Computed values

AM05 run on Ir2TaZr5 [P-4m2], constrained to the Ti5TaIr2 lattice finished: density of electronic states g(E) within roughly 0.2 eV on either side of the Fermi level = 0.856 states/eV per atom